Simulation summary

Hf2Co12P7 (P-6) / DFT (r2SCAN) / C11: 403 GPa / C12: 164 GPa / C13: 155 GPa / C33: 372 GPa / C44: 123 GPa
CsCrO3Cl (Pnma) / DFT (r2SCAN) / C11: 23.0 GPa / C12: 11.9 GPa / C13: 8.1 GPa / C22: 24.6 GPa / C23: 6.0 GPa / C33: 27.5 GPa
TiNbMoAl (P4mm) / DFT (r2SCAN) / C11: 275 GPa / C12: 111 GPa / C13: 115 GPa / C33: 229 GPa / C44: 77.3 GPa / C66: 86.1 GPa
TaV2Ge6 (C222) / DFT (r2SCAN) / C11: 282 GPa / C12: 61.3 GPa / C13: 77.7 GPa / C22: 290 GPa / C23: 75.5 GPa / C33: 357 GPa
SrPb3 (Pm-3m) / DFT (r2SCAN) / C11: 64.6 GPa / C12: 27.3 GPa / C44: 23.5 GPa
C6H3O3NI2 (P-1) / r²SCAN+rVV10 / C24: 1.2 GPa / C25: -0.5 GPa / C26: -16.7 GPa / C34: 1.5 GPa / C35: -1.8 GPa / C36: -3.6 GPa
Sr2Ni3CuGe4 (P-4m2) / DFT (r2SCAN) / C11: 166 GPa / C12: 40.4 GPa / C13: 70.9 GPa / C33: 132 GPa / C44: 53.7 GPa / C66: 31.2 GPa
NdIr3B2 (P6/mmm) / DFT (r2SCAN) / C11: 457 GPa / C12: 120 GPa / C13: 224 GPa / C33: 254 GPa / C44: 133 GPa
UTeO6 (P21/c) / DFT (r2SCAN) / C44: 33.6 GPa / C55: 37.8 GPa / C66: 127 GPa / C15: 2.6 GPa / C25: 2.0 GPa / C35: -3.4 GPa
Re4Al11 (P-1) / DFT (r2SCAN) / C44: 99.3 GPa / C55: 107 GPa / C66: 94.7 GPa / C14: -20.9 GPa / C15: 11.1 GPa / C16: 46.8 GPa
NiCu5Au6 (Immm) / DFT (r2SCAN) / C44: 72.9 GPa / C55: 19.9 GPa / C66: 71.2 GPa
epsilon-Zn(OH)2 / DFT (r2SCAN) / C44: 16.5 GPa / C55: 26.3 GPa / C66: 14.6 GPa
ZrSn2F8 (C2/m) / r²SCAN+rVV10 (remark: elastically unstable) / C11: 39.6 GPa / C12: -6.8 GPa / C13: 14.3 GPa / C22: 109 GPa / C23: 12.7 GPa / C33: 24.3 GPa
Zr6PtZn (I4/mmm) / DFT (r2SCAN) / C11: 143 GPa / C12: 94.0 GPa / C13: 101 GPa / C33: 140 GPa / C44: 63.4 GPa / C66: 61.2 GPa
CrTe2 (P63mc) / r²SCAN+rVV10 / C11: 70.2 GPa / C12: 27.8 GPa / C13: 24.4 GPa / C33: 47.9 GPa / C44: 8.0 GPa
C12H32Br2CoO10 (P-1) / r²SCAN+rVV10 / C45: 0.9 GPa / C46: 0.0 GPa / C56: 1.2 GPa
Ba3Zn4Si2 (C2/m) / DFT (r2SCAN) / C44: 27.0 GPa / C55: 20.0 GPa / C66: 26.7 GPa / C15: -3.6 GPa / C25: 3.9 GPa / C35: -1.0 GPa
MgCdTeSe (Cc) / r²SCAN+rVV10 / C11: 69.2 GPa / C12: 27.5 GPa / C13: 40.4 GPa / C22: 69.1 GPa / C23: 40.3 GPa / C33: 57.4 GPa
Y6C2PTe3 (C2/m) / DFT (r2SCAN) / C11: 161 GPa / C12: 43.8 GPa / C13: 50.0 GPa / C22: 162 GPa / C23: 49.6 GPa / C33: 158 GPa
C8H18Si2 (P21/c) / r²SCAN+rVV10 / C11: 15.5 GPa / C12: 5.6 GPa / C13: 7.1 GPa / C22: 14.1 GPa / C23: 4.4 GPa / C33: 14.3 GPa
Ca3Pt3Ge (C2/m) / DFT (r2SCAN) / C44: 29.6 GPa / C55: 31.9 GPa / C66: 32.4 GPa / C15: 1.2 GPa / C25: 6.3 GPa / C35: -5.0 GPa
K3TiF6 (P-1) / r²SCAN+U / C44: 17.1 GPa / C55: 16.7 GPa / C66: 12.6 GPa / C14: 3.9 GPa / C15: 2.1 GPa / C16: -5.1 GPa
Ag2ZrTeO6 (R-3) / DFT (r2SCAN) / C11: 294 GPa / C12: 121 GPa / C13: 130 GPa / C33: 248 GPa / C44: 72.1 GPa / C14: -18.4 GPa
Bi5Ir2O12 (C2/m) / DFT (r2SCAN) / C44: 42.3 GPa / C55: 39.2 GPa / C66: 48.7 GPa / C15: 21.8 GPa / C25: -1.4 GPa / C35: -3.7 GPa
anti-Ruddlesden-Popper Na4OI2 / DFT (r2SCAN) / C11: 47.9 GPa / C12: 14.3 GPa / C13: 12.5 GPa / C33: 39.2 GPa / C44: 11.3 GPa / C66: 19.1 GPa
Mg4PdPt5 (Pmmm) / DFT (r2SCAN) / C44: 81.7 GPa / C55: 53.0 GPa / C66: 85.8 GPa
RbLiCrO4 (P63) / DFT (r2SCAN) / C11: 46.4 GPa / C12: 22.9 GPa / C13: 22.6 GPa / C33: 68.6 GPa / C44: 21.0 GPa
W4Mo3 (I4/mmm) / DFT (r2SCAN) / C11: 528 GPa / C12: 186 GPa / C13: 183 GPa / C33: 530 GPa / C44: 132 GPa / C66: 131 GPa
Na3Mg2SbS6 (C2/m) / DFT (r2SCAN) / C11: 107 GPa / C12: 30.9 GPa / C13: 22.7 GPa / C22: 108 GPa / C23: 22.3 GPa / C33: 84.9 GPa
Ba3Sr2Au2 (C2/m) / DFT (r2SCAN) / C44: 10.6 GPa / C55: 7.7 GPa / C66: 9.8 GPa / C15: 2.8 GPa / C25: -1.6 GPa / C35: 0.1 GPa
ZrTiPt (Imma) / DFT (r2SCAN) / C44: 88.9 GPa / C55: 82.9 GPa / C66: 76.5 GPa
Nb4O5 (P42/nmc) / DFT (r2SCAN) / C11: 398 GPa / C12: 164 GPa / C13: 172 GPa / C33: 409 GPa / C44: 134 GPa / C66: 135 GPa